{"compound": "lithium palladium hydride (Li2PdH2)", "space_group": "I4/mmm, no. 139", "method": "r2SCAN", "ε_2 at 0.5 eV excluding the intraband (Drude) term": 5.6, "ε_2 at 0.75 eV excluding the intraband (Drude) term": 23, "ε_2 at 1 eV excluding the intraband (Drude) term": 26, "ε_2 at 1.25 eV excluding the intraband (Drude) term": 32, "ε_2 at 1.5 eV excluding the intraband (Drude) term": 12, "ε_2 at 2 eV excluding the intraband (Drude) term": 2.8}
{"compound": "RbAg2C2O6", "space_group": "P-1, no. 2", "method": "r2SCAN", "ε_2 at 3 eV excluding the intraband (Drude) term": 0.53, "ε_2 at 5 eV excluding the intraband (Drude) term": 0.25}